Rb₂Cd₅As₄ (No. 63) by r2SCAN+rVV10 → Pugh's ratio B/G 2.37, longitudinal sound velocity 3.41 km/s, sound velocity v_T (shear mode) 1.77 km/s, Debye sound velocity v_D 1.98 km/s, Debye temperature 197 K, amorphous limit of the lattice thermal conductivity 0.43 W/mK